DFT results

Within BLYP, Mg3CdTe4 [P-43m] is found to have a unit-cell volume of 292.2 Å³ and a number of formula units Z of 1.
Hf3GeO8 [I-42m] was studied in r2SCAN+rVV10, where its volume of the unit cell (24 atoms) equals 257.3 Å³.
hexagonal La2O2S [P-3m1] was studied in MACE-MPA-0 (machine-learned potential), where its unit-cell volume equals 99.53 Å³ and its number of formula units Z equals 1.
Heusler Pd2MnSn was studied in BLYP, where its conventional cell volume (16 atoms) equals 281.3 Å³.
Within SevenNet-0 (machine-learned potential), AuTl2 [I4/mcm] is found to have a unit cell volume of 321.9 Å³ and a number of atoms in the cell of 12.
MgP2H8 [P-3m1] was studied in DFT (LDA) (remark: doubtful: it relaxed to a cell whose proportions differ from the given one's by over 8%), where its unit-cell volume (Z = 1) equals 94.17 Å³.
Within DFT-r2SCAN, YGaBAs3 [C222_1] is found to have a cell volume of 533.2 Å³, a number of formula units Z of 4 and a volume per atom of 22.22 Å³.
Within r2SCANh, BiTaO4 [Pnna] is found to have a conventional cell volume (Z = 4) of 330.7 Å³.
Ga2Al3InN6 [P1] was studied in PET-OMAD-S (machine-learned potential), where its unit cell volume (12 atoms) equals 138.4 Å³.
Fe4PtPdNi2 [Pmm2] was studied in PET-OMat-S (machine-learned potential), where its unit cell volume (Z = 1) equals 100.9 Å³.
Within DFT-r2SCAN, TaMo2C3 [P63/mmc] is found to have a unit-cell volume of 254.6 Å³ and a number of formula units Z of 4.
Within DFT-HSE06, Sc6Cu2ZnAg3 [I4mm] is found to have a volume of the conventional unit cell (24 atoms) of 457.8 Å³ and a volume per atom of 19.07 Å³.
Within r2SCAN+rVV10, Cu2TcOCl4 [P4/m] is found to have a unit cell volume (8 atoms) of 185.6 Å³.
Within MEAM (force field), PdCu3 [I4/mmm] is found to have a cell volume V of 96.07 Å³ and a number of atoms in the cell of 8.
Within DFT-r2SCAN, hexagonal CaAl2O4 is found to have a cell volume (Z = 6) of 535.9 Å³.
Ba2CdF6 [Immm] was studied in DFT-r2SCAN, where its volume of the conventional unit cell (18 atoms) equals 312.1 Å³.
KAgGe2H6 [Pm] was studied in DFT (LDA) (remark: doubtful: it relaxed to a cell whose proportions differ from the given one's by over 8%), where its cell volume V equals 147.4 Å³ and its number of atoms in the cell equals 10.
Within Stillinger-Weber (force field), 4H-ZnS [P63mc] is found to have a conventional cell volume of 157.9 Å³ and a number of formula units Z of 4.
Within PET-OMat-S (machine-learned potential), ordered CsNa0.5Li0.5Te0.75Se0.25 [Fmm2] is found to have a unit cell volume (48 atoms) of 1802 Å³ and a volume per atom of 37.53 Å³.
Ti2W2N3 [I4/mmm] was studied in PET-OMat-S (machine-learned potential), where its unit cell volume (Z = 2) equals 150.9 Å³.
Ag2CdSnSTe3 [Cc] was studied in N12, where its cell volume V equals 985.5 Å³ and its number of atoms in the cell equals 32.
Within AM05, B2 VFe is found to have a unit-cell volume of 22.93 Å³, a number of atoms in the cell of 2 and a volume per atom of 11.46 Å³.
Within DFT-r2SCAN, LiGeSbTe3 [Imm2] is found to have a conventional cell volume (Z = 2) of 337.6 Å³.
Within r2SCAN+D3, Sr2CuO2Cl2 [I4/mmm] is found to have a cell volume V of 242.5 Å³, a number of formula units Z of 2 and a volume per atom of 17.32 Å³.
PbZnCd2Se2Te2 [Cm] was studied in HISS, where its cell volume V (16 atoms) equals 495.3 Å³.
Within r2SCAN+rVV10, La6GeTe5 [C2/m] is found to have a unit cell volume of 800.2 Å³ and a number of atoms in the cell of 24.
Within GFN1-xTB (tight binding), In6AlP7 [R3m] is found to have a unit cell volume (hexagonal axes) of 1083 Å³ and a number of atoms in the cell of 42.
CaBi2O6 [P-31m] was studied in DFT-PBEsol, where its volume of the unit cell (9 atoms) equals 132.8 Å³.
Within DFT-PBEsol, RbEuSe2 [R-3m] is found to have a volume of the unit cell (hexagonal axes, 12 atoms) of 374.4 Å³ and a volume per atom of 31.20 Å³.
HfWN2 [P-3m1] was studied in SevenNet-0 (machine-learned potential), where its unit-cell volume (Z = 1) equals 42.65 Å³.
C9H7BrCl3N3 [P2_1] was studied in r2SCAN+rVV10, where its conventional cell volume equals 574.5 Å³, its number of atoms in the cell equals 46 and its volume per atom equals 12.49 Å³.
Rb2IrF6 [P-3m1] was studied in DFT-r2SCAN, where its unit cell volume equals 146.2 Å³ and its number of formula units Z equals 1.